lithium yttrium double molybdate (LiYMo₂O₈) in P-1, p-type transport
functional: r2SCAN+SOC
remark: The holes are so heavy that they may hop rather than move in bands, which the calculation assumes
largest ratio of power factor to scattering time at 300 K: 12 ×10¹⁰ W/(m K² s)
largest ratio of power factor to scattering time at 600 K: 18 ×10¹⁰ W/(m K² s)
largest ratio of power factor to scattering time at 900 K: 20 ×10¹⁰ W/(m K² s)

beta-silver aluminium oxide, p-type transport
functional: HSE06+SOC
largest ratio of power factor to scattering time at 300 K: 11 ×10¹⁰ W/(m K² s)
largest ratio of power factor to scattering time at 600 K: 20 ×10¹⁰ W/(m K² s)
largest ratio of power factor to scattering time at 900 K: 21 ×10¹⁰ W/(m K² s)

ordered ZnSe₀.₇₅S₀.₂₅ in P-43m, free carriers (electrons)
functional: r2SCAN+SOC
largest ratio of power factor to scattering time at 300 K: 1.5 ×10¹⁰ W/(m K² s)
largest ratio of power factor to scattering time at 600 K: 4.1 ×10¹⁰ W/(m K² s)
largest ratio of power factor to scattering time at 900 K: 7.4 ×10¹⁰ W/(m K² s)

Na₂La₂Ti₃O₁₀ in I4/mmm, p-type transport
functional: r2SCAN+SOC
largest ratio of power factor to scattering time at 300 K: 30 ×10¹⁰ W/(m K² s)
largest ratio of power factor to scattering time at 600 K: 42 ×10¹⁰ W/(m K² s)
largest ratio of power factor to scattering time at 900 K: 48 ×10¹⁰ W/(m K² s)

BaCuP in P63/mmc, electrons
functional: HSE06+SOC
(PF/τ)_max (300 K, abs(S) ≥ 100 μV/K): 6.7 ×10¹⁰ W/(m K² s)
(PF/τ)_max (600 K, abs(S) ≥ 100 μV/K): 18 ×10¹⁰ W/(m K² s)
(PF/τ)_max (900 K, abs(S) ≥ 100 μV/K): 33 ×10¹⁰ W/(m K² s)

Li7NbO6 in R3, holes
functional: r2SCAN+SOC
largest ratio of power factor to scattering time at 300 K: 7.5 ×10¹⁰ W/(m K² s)
largest ratio of power factor to scattering time at 600 K: 17 ×10¹⁰ W/(m K² s)
largest ratio of power factor to scattering time at 900 K: 20 ×10¹⁰ W/(m K² s)

claudetite II (arsenious oxide), p-type transport
functional: r2SCAN+SOC
largest ratio of power factor to scattering time at 300 K: 5.5 ×10¹⁰ W/(m K² s)
largest ratio of power factor to scattering time at 600 K: 14 ×10¹⁰ W/(m K² s)
largest ratio of power factor to scattering time at 900 K: 21 ×10¹⁰ W/(m K² s)

BiInS₃ in Pnma, free carriers (electrons)
functional: HSE06+SOC
largest ratio of power factor to scattering time at 300 K: 3.5 ×10¹⁰ W/(m K² s)
largest ratio of power factor to scattering time at 600 K: 8.6 ×10¹⁰ W/(m K² s)
largest ratio of power factor to scattering time at 900 K: 13 ×10¹⁰ W/(m K² s)